First-principles data

CrWCl6 (R-3) / r2SCAN+U / magnetic moment per atom: 0.75 Bohr magnetons per atom
orthorhombic PuSeI (Pmmn) / r2SCAN+rVV10 (remark: the magnetic order is undecided) / magnetic moment per atom: 1.67 Bohr magnetons per atom
YNi3Ga2 (P6/mmm) / PBE / magnetic moment per atom: 0.00 Bohr magnetons per atom
cubic Ca3AsH3 (Pm-3m) / r2SCAN / magnetic moment per atom: 0.00 Bohr magnetons per atom
orthorhombic Ga5InB2O12 (Pmn2_1) / r2SCAN / magnetic moment per atom: 0.00 Bohr magnetons per atom
KRhO2 (P63/mmc) / r2SCAN / magnetic moment per atom: 0.00 Bohr magnetons per atom
rhombohedral La2S (R-3m) / r2SCAN / magnetic moment per atom: 0.00 Bohr magnetons per atom
hexagonal BiSc (P6_3/mmc) / PBEsol / magnetic moment per atom: 0.00 Bohr magnetons per atom
trigonal PbBr2 (P-3) / r2SCAN / magnetic moment per atom: 0.00 Bohr magnetons per atom
beta-USi2 / r2SCAN / magnetic moment per atom: 0.00 Bohr magnetons per atom
NaSH (R3m) / HSE06+D3 / magnetic moment per atom: 0.00 Bohr magnetons per atom
orthorhombic Ni2LaBaC4 (Amm2) / r2SCAN / magnetic moment per atom: 0.00 Bohr magnetons per atom
cubic Rh7Sc8 (Pm-3m) / PBE / magnetic moment per atom: 0.00 Bohr magnetons per atom
TcN4Cl2 (C2/m) / r2SCAN+rVV10 / magnetic moment per atom: 0.00 Bohr magnetons per atom
cubic IrLi3 (Fm-3m) / r2SCAN / magnetic moment per atom: 0.00 Bohr magnetons per atom
Tl3LaTe3 (R3c) / r2SCAN+rVV10 / magnetic moment per atom: 0.00 Bohr magnetons per atom
cubic As2O3Te2Cl8 (P-43m) / r2SCAN+D4 / magnetic moment per atom: 0.00 Bohr magnetons per atom
A15 Mo3Ge / r2SCAN / magnetic moment per atom: 0.00 Bohr magnetons per atom
AgF4 (P21/c) / PBE / magnetic moment per atom: 0.04 Bohr magnetons per atom
hexagonal Cs2TeF6 (P6_3mc) / r2SCAN+rVV10 / magnetic moment per atom: 0.00 Bohr magnetons per atom
rhombohedral Th3N4 (R-3m) / PBE / magnetic moment per atom: 0.00 Bohr magnetons per atom
cubic Fe2CoS4 (Fd-3m) / PBE / magnetic moment per atom: 0.19 Bohr magnetons per atom
monoclinic VB3O6 (P2_1/m) / r2SCAN+U (remark: the magnetic order is undecided) / magnetic moment per atom: 0.20 Bohr magnetons per atom
TiNiSi-type SnPtLa / r2SCAN+rVV10 / magnetic moment per atom: 0.00 Bohr magnetons per atom
cubic RhP3 (Im-3) / PBE / magnetic moment per atom: 0.00 Bohr magnetons per atom
tetragonal CdHg4Pb2F10 (P4/mmm) / r2SCAN / magnetic moment per atom: 0.00 Bohr magnetons per atom
orthorhombic Pt2LaSi (Pnma) / r2SCAN / magnetic moment per atom: 0.00 Bohr magnetons per atom
orthorhombic ZnPd2Ca2 (Immm) / r2SCAN / magnetic moment per atom: 0.00 Bohr magnetons per atom
tetragonal OsSc2 (I4/mmm) / r2SCAN / magnetic moment per atom: 0.00 Bohr magnetons per atom
triclinic CuNi3P8 (P-1) / r2SCAN / magnetic moment per atom: 0.00 Bohr magnetons per atom
monoclinic TmO2H2Cl (P2_1/m) / vdW-DF-cx (remark: 4f moments left out) / magnetic moment per atom: 0.00 Bohr magnetons per atom
orthorhombic Bi3Ni3Ti2K (Imm2) / r2SCAN / magnetic moment per atom: 0.00 Bohr magnetons per atom